Computed values

Sc2Au8Ga (space group Immm, #71)
functional: r2SCAN
ρλ along the worst axis: 39.2 ×10⁻¹⁶ Ω m²

Sr2Pt3Al5 (space group Ibam, #72)
functional: r2SCAN
ρλ along the worst axis: 34.6 ×10⁻¹⁶ Ω m²

Ca2YZn2 (space group P4/mbm, #127)
functional: r2SCAN
ρλ along the worst axis: 26.8 ×10⁻¹⁶ Ω m²

Ca2CuRhO6 (space group P21/c, #14)
functional: r2SCAN
ρλ along the worst axis: 65.8 ×10⁻¹⁶ Ω m²
spin polarization of the current: -100 %

MgIn2Ga9 (space group P4/mmm, #123)
functional: r2SCAN
ρλ along the worst axis: 11.3 ×10⁻¹⁶ Ω m²

NbCuIn2 (space group P4/mmm, #123)
functional: r2SCAN
ρλ along the worst axis: 21.2 ×10⁻¹⁶ Ω m²

Ca2AgAtO6 (space group R3)
functional: r2SCAN
ρλ along the worst axis: 594 ×10⁻¹⁶ Ω m²

ScPt3Zn2 (space group P4/mmm)
functional: r2SCAN
ρλ along the worst axis: 16.5 ×10⁻¹⁶ Ω m²